Calculated properties

monoclinic SnNSe (P21/c, #14) was studied in r²SCAN+rVV10, where its gap slope with pressure equals 1.7 meV/GPa, its calculated gap slope with log volume equals -0.02 eV, its calculated least direct gap slope with log volume equals -0.30 eV and its hydrostatic bulk modulus equals 10.5 GPa.

SnTe2 (I-42d) was studied in r²SCAN+rVV10, where its gap slope with pressure equals -286 meV/GPa, its calculated gap slope with log volume equals 4.84 eV, its calculated least direct gap slope with log volume equals 6.13 eV and its hydrostatic bulk modulus equals 16.9 GPa.